DFT results

La2Pd4InSn (P-3m1)
functional: r2SCAN
bulk elastic modulus: 90 GPa

La3Ni2Ga3 (Cmcm)
functional: r2SCAN
bulk elastic modulus: 63 GPa

MgLi2Cl4 (Cmmm)
functional: PBEsol
bulk elastic modulus: 26 GPa

HoIrGe (Pnma)
functional: r2SCAN
bulk elastic modulus: 150 GPa

Sn2ZnAs2 (I41/amd)
functional: r2SCAN+rVV10
bulk elastic modulus: 58 GPa

Al2Ga2BSb5 (R3m)
functional: PET-OMAD-S (machine-learned potential)
bulk elastic modulus: 55 GPa

TiP-type molybdenum monocarbide
functional: HSE06+D3
bulk elastic modulus: 397 GPa

PdRh4Ca2Sb3 (P-4m2)
functional: r2SCAN
bulk elastic modulus: 115 GPa

TaCuO3 (C2/m)
functional: r2SCAN+U
bulk elastic modulus: 63 GPa

CoFeZr6 (Amm2)
functional: r2SCAN
bulk elastic modulus: 100 GPa

VRuSrO6 (P3)
functional: r2SCAN
bulk elastic modulus: 102 GPa

K4P21I (Cmcm)
functional: r2SCAN+rVV10
bulk elastic modulus: 22 GPa